Formula, Space group, Case, Functional, Remark, Result
LaMg(110) on top of bismuth telluride (0001), -, -, r2SCAN+rVV10, -, closest atomic contact across the interface 2.66 angstrom
Ir₄CuGa₃, I4/mmm, -, r2SCAN, "metallic, and in good metals electrons carry most of the heat", "bulk-to-shear modulus ratio 2.46; compressional wave velocity 4.93 km s⁻¹; shear wave velocity 2.53 km s⁻¹; average sound speed v_avg 2.83 km s⁻¹; characteristic Debye temperature Θ 354 K; κL,min 0.98 W/m·K"
Y2Ni2Ir2P3, I-4m2, -, r2SCAN, -, avg. Bader vol. (Y) 14.0 Å3; avg. Bader vol. (Ni) 15.3 Å3; avg. Bader vol. (Ir) 17.4 Å3; avg. Bader vol. (P) 16.2 Å3
Fe₂In₂O₇, Fd3̄m, -, r2SCAN+U, -, shear modulus of elasticity 53.0 GPa; Young's modulus E 146 GPa; Poisson's ratio ν 0.38; D_calc 6.33 g/cm^3; bulk modulus (K) 198 GPa; universal anisotropy index A^U 1.8
C54 RuAl₂, -, "V_Ru[0] center, Ru-rich", r2SCAN, -, energy of formation 4.1 eV
ZnZrO₃, R3̄c, -, r2SCAN shifted to the HSE06 gap, -, zero-frequency electronic refractive index 2.04; ε∞ 4.15; real part of the complex refractive index at 589 nm 2.08; double refraction at long wavelengths 0.035; optical anisotropy Δn (589 nm) 0.037; Abbe's number 36
Ca3Ga2As4, Pnnm, -, r2SCAN + SOC, "The undoped crystal's own electrons and holes change the coefficient by 10 μV/K or more up to 10¹⁸ per cm³ at 600 K and up to 10¹⁹ at 900 K, and the second set's often at heavier doping and lower temperature too. Those values, of which some even have their sign reversed, hang on the gap, and on giving electrons and holes the same relaxation time. r2SCAN usually makes a gap too narrow. HSE06 gives these bands a gap of 0.77 eV", c-axis electrical conductivity per relaxation time σ/τ of the undoped material at 300 K 3.6e-05 ×10¹⁸ per Ω m s; c-axis electrical conductivity per relaxation time σ/τ of the undoped material at 600 K 0.025 ×10¹⁸ per Ω m s; c-axis electrical conductivity per relaxation time σ/τ of the undoped material at 900 K 0.34 ×10¹⁸ per Ω m s
ScZrCu₂, P4/mmm, -, r2SCAN, -, 3d-projected local density of states at the Fermi level per eV per scandium atom 0.80; 4d-projected local density of states at the Fermi level per eV per zirconium atom 1.04; 3d-projected local density of states at the Fermi level per eV per copper atom 0.11
R-3m KNdS2(0001) on R-3m BaSiF6(11-20), -, -, r2SCAN+rVV10, -, interface separation energy 0.25 J m⁻²; closest atomic contact across the interface 2.63 angstrom; dipole potential step across the interface -0.39 eV
KMnScS₃, Cmcm, -, r2SCAN, -, distance to the convex hull 24 meV/atom; cohesive energy Ec 4.53 eV atom⁻¹; D_calc 2.82 g/cm^3
monoclinic Cd(OH)₂, -, -, r2SCAN, -, elastic tensor component C44 21.9 GPa; elastic tensor component C55 28.9 GPa; elastic tensor component C66 23.4 GPa; elastic tensor component C15 4.6 GPa; elastic tensor component C25 1.0 GPa; elastic tensor component C35 -12.2 GPa
SrPdAs, P63/mmc, -, HSE06, without LO-TO splitting, highest optical phonon frequency at Γ 227 1/cm